{"compound": "ScCoNiGa", "space_group": "F-43m, cubic", "method": "DFT (r2SCAN)", "plasma frequency [eV]": 3.94, "rms Fermi velocity [×10⁵ m/s]": 4.80, "resistivity times mean free path [×10⁻¹⁶ Ω m²]": 15.7}
{"compound": "Ta3Ga2N", "space_group": "P4132, cubic", "method": "DFT (r2SCAN)", "plasma frequency [eV]": 1.89, "rms Fermi velocity [×10⁵ m/s]": 2.67, "resistivity times mean free path [×10⁻¹⁶ Ω m²]": 41.0}
{"compound": "Ag3Au8In", "space_group": "P2/m, monoclinic", "method": "DFT (r2SCAN)", "plasma frequency [eV]": 7.37, "rms Fermi velocity [×10⁵ m/s]": 11.8, "resistivity times mean free path [×10⁻¹⁶ Ω m²]": 11.1, "lowest plasma frequency [eV]": 6.98, "highest plasma frequency [eV]": 7.92, "resistivity times mean free path along best axis [×10⁻¹⁶ Ω m²]": 9.68}
{"compound": "LaCoIn2", "space_group": "Cmcm, orthorhombic", "method": "DFT (r2SCAN)", "plasma frequency [eV]": 3.04, "rms Fermi velocity [×10⁵ m/s]": 4.61, "resistivity times mean free path [×10⁻¹⁶ Ω m²]": 26.0, "lowest plasma frequency [eV]": 2.79, "highest plasma frequency [eV]": 3.20, "resistivity times mean free path along best axis [×10⁻¹⁶ Ω m²]": 24.5}
{"compound": "Mo2Mn3Fe", "space_group": "P63/mmc, hexagonal", "method": "DFT (r2SCAN)", "plasma frequency [eV]": 2.48, "rms Fermi velocity [×10⁵ m/s]": 1.99, "resistivity times mean free path [×10⁻¹⁶ Ω m²]": 17.1, "lowest plasma frequency [eV]": 2.30, "highest plasma frequency [eV]": 2.82, "resistivity times mean free path along best axis [×10⁻¹⁶ Ω m²]": 13.0}
{"compound": "CoInTaS3", "space_group": "P21/m, monoclinic", "method": "DFT (r2SCAN)", "plasma frequency [eV]": 1.32, "rms Fermi velocity [×10⁵ m/s]": 2.62, "resistivity times mean free path [×10⁻¹⁶ Ω m²]": 78.6, "lowest plasma frequency [eV]": 0.67, "highest plasma frequency [eV]": 1.93, "resistivity times mean free path along best axis [×10⁻¹⁶ Ω m²]": 40.3}
{"compound": "Y2IrAl8", "space_group": "P4/mmm, tetragonal", "method": "DFT (r2SCAN)", "plasma frequency [eV]": 4.63, "rms Fermi velocity [×10⁵ m/s]": 7.68, "resistivity times mean free path [×10⁻¹⁶ Ω m²]": 18.6, "lowest plasma frequency [eV]": 3.23, "highest plasma frequency [eV]": 5.19, "resistivity times mean free path along best axis [×10⁻¹⁶ Ω m²]": 15.3}
{"compound": "YbCdSn", "space_group": "P-62m, hexagonal", "method": "DFT (r2SCAN)", "plasma frequency [eV]": 0.92, "rms Fermi velocity [×10⁵ m/s]": 2.44, "resistivity times mean free path [×10⁻¹⁶ Ω m²]": 156, "lowest plasma frequency [eV]": 0.84, "highest plasma frequency [eV]": 1.07, "resistivity times mean free path along best axis [×10⁻¹⁶ Ω m²]": 133}
{"compound": "SrScSn", "space_group": "P4/nmm", "method": "DFT (r2SCAN)", "plasma frequency [eV]": 0.72, "rms Fermi velocity [×10⁵ m/s]": 2.22, "resistivity times mean free path [×10⁻¹⁶ Ω m²]": 224, "lowest plasma frequency [eV]": 0.46, "highest plasma frequency [eV]": 0.82, "resistivity times mean free path along best axis [×10⁻¹⁶ Ω m²]": 181}
{"compound": "Ca2Ni3IrSi4", "space_group": "P-4m2, tetragonal", "method": "DFT (r2SCAN)", "plasma frequency [eV]": 4.35, "rms Fermi velocity [×10⁵ m/s]": 5.51, "resistivity times mean free path [×10⁻¹⁶ Ω m²]": 14.9, "lowest plasma frequency [eV]": 2.45, "highest plasma frequency [eV]": 5.04, "resistivity times mean free path along best axis [×10⁻¹⁶ Ω m²]": 11.0}
{"compound": "L21 Fe2VGa", "method": "DFT (r2SCAN)", "plasma frequency [eV]": 3.12, "rms Fermi velocity [×10⁵ m/s]": 3.63, "resistivity times mean free path [×10⁻¹⁶ Ω m²]": 19.4}
{"compound": "Sr2MnZn2As2O2", "space_group": "I4/mmm, tetragonal", "method": "DFT (r2SCAN)", "plasma frequency [eV]": 2.04, "rms Fermi velocity [×10⁵ m/s]": 6.57, "resistivity times mean free path [×10⁻¹⁶ Ω m²]": 80.6, "lowest plasma frequency [eV]": 0.21, "highest plasma frequency [eV]": 2.50, "resistivity times mean free path along best axis [×10⁻¹⁶ Ω m²]": 54.0}
{"compound": "RbTl3Mn2Cl9", "space_group": "P-3m1", "method": "r²SCAN+U+rVV10", "plasma frequency [eV]": 0.85, "rms Fermi velocity [×10⁵ m/s]": 2.41, "resistivity times mean free path [×10⁻¹⁶ Ω m²]": 167, "lowest plasma frequency [eV]": 0.11, "highest plasma frequency [eV]": 1.04, "resistivity times mean free path along best axis [×10⁻¹⁶ Ω m²]": 112}
{"compound": "Ba2YZrO6", "space_group": "Fm-3m, cubic", "method": "DFT (r2SCAN)", "plasma frequency [eV]": 1.87, "rms Fermi velocity [×10⁵ m/s]": 2.08, "resistivity times mean free path [×10⁻¹⁶ Ω m²]": 30.4, "spin polarisation of current [%]": -100}
{"compound": "Nb2Ni9Cu", "space_group": "P4/mmm, tetragonal", "method": "DFT (r2SCAN)", "plasma frequency [eV]": 2.49, "rms Fermi velocity [×10⁵ m/s]": 2.47, "resistivity times mean free path [×10⁻¹⁶ Ω m²]": 24.6, "lowest plasma frequency [eV]": 2.08, "highest plasma frequency [eV]": 2.68, "resistivity times mean free path along best axis [×10⁻¹⁶ Ω m²]": 21.3}
{"compound": "NbV2W3Mo6", "space_group": "Cmmm", "method": "DFT (r2SCAN)", "plasma frequency [eV]": 6.39, "rms Fermi velocity [×10⁵ m/s]": 7.49, "resistivity times mean free path [×10⁻¹⁶ Ω m²]": 9.72, "lowest plasma frequency [eV]": 6.05, "highest plasma frequency [eV]": 6.62, "resistivity times mean free path along best axis [×10⁻¹⁶ Ω m²]": 8.85}